Computed values

According to hybrid DFT (HSE06), Ga3ScN4 [Cmcm, orthorhombic] has a net magnetic moment of 0.00 μB/formula unit.

According to r2SCAN+U+rVV10, Fe2Cs4O5 [C2/c, monoclinic] has a net magnetic moment of 0.00 μB/formula unit.

At the DFT (LDA) level, FeN4 (iron tetranitride) [P-1, triclinic] shows a net magnetic moment of 0.09 μB/formula unit.

At the r2SCAN+rVV10 level, LiSi2P5 [P21/m, monoclinic] shows a net magnetic moment of 0.00 μB/formula unit.

At the DFT (r2SCAN) level, D03 triiron aluminide shows a net magnetic moment of 7.00 μB/formula unit.

At the r2SCAN+rVV10 level, PbSn3Se4 [Pm-3m] shows a net magnetic moment of 0.00 μB/formula unit.

According to LDA+U, MnOF [Pnma, orthorhombic] (remark: other calculations of this phase find no net moment) has a net magnetic moment of 4.00 μB/formula unit.

According to DFT (r2SCAN), cubic yttrium oxide fluoride [F-43m, cubic] has a net magnetic moment of 0.00 μB/formula unit.

At the r2SCAN+U level, Sr3NiRhO6 [R-3c] shows a net magnetic moment of 1.00 μB/formula unit.

At the r2SCAN+rVV10 level, Be2N3H3B2F4 [P3, trigonal] shows a net magnetic moment of 0.00 μB/formula unit.

According to DFT (r2SCAN), Ni6FeMn [P4/mmm, tetragonal] has a net magnetic moment of 10.84 μB/formula unit.

According to hybrid DFT (HSE06), CoFe3Hf4 [P4/mmm, tetragonal] (remark: doubtful: the cell isn't fully relaxed; another spin order may be lower) has a net magnetic moment of 4.01 μB/formula unit.

According to r2SCAN+rVV10, Np2NaCsCl8 [C2/m, monoclinic] has a net magnetic moment of 8.00 μB/formula unit.

At the DFT (r2SCAN) level, Fe7W3Si2 [P3m1, trigonal] (remark: the magnetic order is undecided) shows a net magnetic moment of 0.00 μB/formula unit.

At the DFT (r2SCAN) level, LiMoBeB3 [P3m1] shows a net magnetic moment of 0.00 μB/formula unit.

According to DFT (r2SCAN), AuCuMnCr [I-4m2, tetragonal] has a net magnetic moment of 0.2 μB/formula unit.

At the DFT (r2SCAN) level, Na2Te4O9 (disodium tetratellurite) [P-1, triclinic] shows a net magnetic moment of 0.00 μB/formula unit.

According to vdW-DF3-opt2, LaSiI [P-3m1] has a net magnetic moment of 0.00 μB/formula unit.

According to DFT (r2SCAN), CaSiAs2 [Pna21, orthorhombic] has a net magnetic moment of 0.00 μB/formula unit.

At the DFT (PBE) level, SnReS2Te2 [P-6m2] shows a net magnetic moment of 0.17 μB/formula unit.

According to MS-B86bl, Ru3Ge [Pm-3m, cubic] (remark: another spin order may be lower) has a net magnetic moment of 1.95 μB/formula unit.

According to DFT (r2SCAN), Nb4Co2Na2O13 [C2/m, monoclinic] (remark: another spin order may be lower) has a net magnetic moment of 6.01 μB/formula unit.

At the hybrid DFT (HSE06) level, CuMnO2 [I4122, tetragonal] (remark: another spin order may be lower) shows a net magnetic moment of 4.0 μB/formula unit.

At the HSEsol level, NaNdO2 [I41/amd] (remark: not the ground state) shows a net magnetic moment of 3.0 μB/formula unit.